DFT results

At the r²SCAN level, Cu4Au5Al in P4/mmm shows a shortest Cu–Au bond length of 2.67 Å and a shortest Au–Al bond length of 2.70 Å. According to r2SCAN+rVV10, C12H11Br2NO4 in P-1 has a shortest C–H bond length of 1.08 Å, a shortest C–O bond length of 1.21 Å, a smallest carbon–carbon separation d_min of 1.38 Å, a shortest C–N bond length of 1.40 Å and a shortest C–Br bond length of 1.89 Å.